DFT results

ZnCu$_2$SiSe$_2$S$_2$ [C2] was studied in r²SCAN, where its average longitudinal optical (LO) phonon energy equals 34 meV.
Within r²SCAN, YS2 [C2/m] is found to have an average longitudinal optical (LO) phonon energy of 38 meV.
Within r2SCAN+rVV10 and r2SCAN, Ba$_3$OS$_2$ [P$\bar{3}$m1] is found to have an average longitudinal optical (LO) phonon energy of 35 meV.
GaSi$_3$C$_3$N [Pm] was studied in r²SCAN, where its average longitudinal optical (LO) phonon energy equals 109 meV.